TiAlN2 (P-4m2, no. 115) | PBE | wavenumber of the lowest-lying optical phonon at the Brillouin zone centre (negative if imaginary): 250.6 cm^-1